Computed values

* AsORuTb (space group #129): r²SCAN (remark: metallic, and in good metals electrons carry most of the heat) B/G 2.19, longitudinal elastic wave velocity (v_l) 4.59 km s⁻¹, S-wave velocity V_S 2.45 km s⁻¹, mean acoustic wave velocity 2.73 km s⁻¹, Debye characteristic temperature 320 K, minimum phonon thermal conductivity 0.82 W/mK
* Zn0.933Pd0.067S (space group #216), chemically disordered alloy: HSE06 computed band gap 1.1 eV
* Co2Ge2Yb (space group #139): r²SCAN worst-axis ρ_0λ 18.4 ×10⁻¹⁶ Ω m², current spin polarization 9 %
* 1T-titanium(IV) telluride, isolated sheet, 3-layer-thick film: r2SCAN+D3(BJ) cleaving energy 0.5 J/m²
* InSb2Zn2 (space group #139), -1.2% equibiaxial strain in (110): PET-MAD-S 1.6 (machine-learned potential) strain energy 0.621 meV/atom, mean in-plane normal stress in the tension-positive convention -0.304 GPa
* F6MgPbZn (space group #163): r2SCAN+SOC VB spin splitting 0.00 meV, linear-in-k valence-band spin-splitting parameter 0.00 eV Å, SOC-induced conduction-band spin splitting 0.00 meV, coefficient α of the linear-in-k spin splitting in the conduction band 0.00 eV Å
* CsNaS (space group #194): r²SCAN formation enthalpy -1.2 eV/atom
* Ga6GeTe10 (space group #5): r2SCAN+rVV10 V_zz(Ge) 1.68 ×10²¹ V/m², asymmetry parameter of the electric field gradient at Ge 0.39, absolute value of eQV_zz/h at the germanium nucleus 7.98 MHz, highest zero-field quadrupole resonance frequency of the Ge nuclei 1.31 MHz